Simulation summary

When β-gallia-structured Ga₂O₃(010) with a Na(110) overlayer is calculated with r2SCAN+rVV10 with HSE06 band edges, the n-type Schottky barrier height is -0.01 eV.